Simulation summary

Q: What does r²SCAN+rVV10 shifted to the HSE06 gap give for C4H12Cl2FeO4 in No. 14?
A: The static index of refraction (electronic only) is 1.57, the high-frequency dielectric constant ε_∞ is 2.45, the 589 nm refractive index is 1.58, the long-wavelength birefringence is 0.069, the Δn(589 nm) is 0.072 and the Abbe no. is 75.

Task: estimate the r²SCAN+SOC result for N4NbTi3 in No. 139.
Answer: density of electronic states g(E) within roughly 0.2 eV on either side of the Fermi level 0.432 states/eV per atom

Task: estimate the hybrid DFT (HSE06) result for Al2B5N6P in No. 160.
Answer: volume 8 A^3/atom

Task: estimate the hybrid DFT (HSE06) result for Ba2MgSb2 in Ibam.
Answer: theoretical bandgap energy 1.2 eV

Q: What does HSE06 + spin-orbit coupling give for NiSi64 in No. 215?
A: The intrinsic carrier concentration at 600 K is 4.9e+15 per cm³ and the intrinsic carrier concentration at 900 K is 2.5e+17 per cm³.

Q: What does DFT (r2SCAN) give for Pr2Nb2O7Cl2 in C2/m?
A: The energy offset between the first and second valence bands is 0.15 eV.

Task: estimate the HSE06 + spin-orbit coupling result for BaCu2Se2 in No. 139.
Answer: intrinsic conductivity per unit relaxation time (σ/τ) at T = 600 K 6.8e-05 ×10¹⁸ per Ω m s and intrinsic conductivity per unit relaxation time (σ/τ) at T = 900 K 0.0058 ×10¹⁸ per Ω m s

Task: estimate the DFT (r2SCAN) result for hafnium oxysulfide in No. 129.
Answer: electric field gradient V_zz at Hf -1.07 ×10²¹ V/m², η of the EFG at Hf 0.00, magnitude of the Hf quadrupole coupling constant 87.3 MHz, Hf NQR frequency ν_NQR (highest line) 18.7 MHz, electric field gradient V_zz at O 2.11 ×10²¹ V/m² and η of the EFG at O 0.00

Task: estimate the DFT (r2SCAN) result for FeGeNiRu in No. 216.
Answer: λ_dip (reflectance) 490 nm and reflectivity at the dip 49 %

Task: estimate the AM05 result for TaNb2V3Mn6 in Cmmm.
Answer: density of electronic states g(E) within roughly 0.4 eV on either side of the Fermi level 0.555 states/eV per atom

Task: estimate the DFT (r2SCAN) result for AgCuF6Sn in No. 163.
Answer: J_s 0.005 T and spin polarisation P(E_F) -88 %

Q: What does DFT (r2SCAN) give for GaRh2Zn in No. 123?
A: The volume is 13 A^3/atom.

Task: estimate the DFT (r2SCAN) result for CaIO6Rh in No. 149.
Answer: ε_s 9

Q: What does HISS give for Cs4CuO2RbTe in No. 123 (shear strain of +2.25% between the [110] and [001] directions)?
A: The minimum optical phonon frequency ω_min at the Γ point (imaginary modes negative) is 31.35 cm⁻¹.

Task: estimate the DFT (PBEsol) result for BaHfSb2O8 in C2/m.
Answer: volume 17 A^3/atom

Q: What does r²SCAN+rVV10 give for C12H12CuN2O6S in No. 15?
A: The average N Bader charge is -1.32 e, the average H Bader charge is 0.29 e, the average Cu Bader charge is 1.24 e, the average C Bader charge is 0.17 e, the average O Bader charge is -1.36 e and the average S Bader charge is 4.04 e.